DFT results

Within r2SCAN, ScZrIrPt (space group F-43m) is found to have an electrons per atom (filled shells, Pt 5d) of 9.0 and a band centre from the Fermi level (filled shells, Pt 5d) of -4.10 eV.